[r2SCAN with HSE06 band edges] laurite (RuS2), S-site O, at the chemical potential limit most favorable to the defect: formation energy ΔE_f with the Fermi level at the center of the bandgap = 1.02 eV
[r2SCAN with HSE06 band edges] Ba2WO3F4 (space group Cc, monoclinic), vacant F site, under growth conditions most conducive to the defect, on the 4a site at (0.32, 0.46, 0.06) (remark: further charges may be stable): formation energy ΔE_f with the Fermi level at the center of the bandgap = -1.05 eV
[r2SCAN with HSE06 band edges] RbDyO2 (space group R-3m, rhombohedral), Rb antisite on the Dy site, at the chemical potential limit most favorable to the defect (remark: further charges may be stable): formation energy ΔE_f with the Fermi level at the center of the bandgap = 0.50 eV
[r2SCAN with HSE06 band edges] Sr5CaAl2O8F2 (space group Fmm2, orthorhombic), Sr-site Li, 8d site (0.17, 0, 0.34), growth conditions most favorable to the defect (remark: further charges may be stable): formation energy ΔE_f with the Fermi level at the center of the bandgap = -0.43 eV